| Formula | System | Theory | Remark | Unpaired electron number in the q = 0 state | Unpaired electron number in the q = -1 state |
|---|---|---|---|---|---|
| post-aragonite barium carbonate | sodium-for-barium substitution | r2SCAN with HSE06 band edges | further charges may be stable | 1 | 0.00 |